formula  symmetry  case  theory  remark  result
(010)-oriented PdAu2Sn2Sb2 surface  C2/m, #12  thickness t = 10.6 Å  r2SCAN+SOC  doubtful: it includes the strain energy of another functional's geometry  surface energy 0.74 J m-2
ThSiTe  I4/mmm, #139  -  r2SCAN+rVV10  -  DOS at the Fermi level 0.20 per eV per atom
Ni2AgAl3  P2/m  -  PET-OMat-S (machine-learned potential)  -  highest Gamma-point phonon wavenumber of the calculated cell 338.7 cm^-1
ordered Hf0.5Zr0.5MoSi  Pmn21, #31  -  DFT (r2SCAN)  -  theoretical VBM–CBM gap 0.00 eV
NaH2AsO4·H2O  P21/m, #11  -  hybrid DFT (HSE06)  -  theoretical VBM–CBM gap 6.12 eV
ordered NaZnGe0.5Sn0.5  P-6m2, #187  -  PET-OMat-S (machine-learned potential)  -  V/N 21.2 Å^3/atom
V6Ga2Al  P-1  -  DFT (r2SCAN)  -  E_f -0.21 eV atom⁻¹
CoNiAl2  P4/mmm, #123  -  r2SCAN + spin-orbit coupling  -  total spin magnetisation (μ₀M_spin) 0.26 T
C5H4BrNO  Pna21, #33  -  r2SCAN+rVV10  -  Vzz at the O nucleus 14.5 ×10²¹ V/m²; EFG asymmetry parameter η at the O site 0.43; O quadrupolar coupling constant CQ (absolute value) 8.96 MHz; highest nuclear quadrupole resonance frequency of oxygen 2.60 MHz; Vzz at the N nucleus -7.99 ×10²¹ V/m²; EFG asymmetry parameter η at the N site 0.07
KInSe  Cmcm, #63  -  DFT (r2SCAN)  -  E_f -0.99 eV atom⁻¹
BaCu2GaSn  P4/nmm, #129  -  DFT (r2SCAN)  -  abs. cross section per particle volume (small sphere in water, 400–700 nm) 23 μm²/μm³; abs. cross section per particle volume (small sphere in water, 700–1350 nm) 4.7 μm²/μm³
Hf3Ta2NbC6  P-1  neutral Nb-on-Hf antisite (site 1 of 2), 24-atom cell, from the pure elements  DFT (PBEsol)  -  formation energy E_f 0.88 eV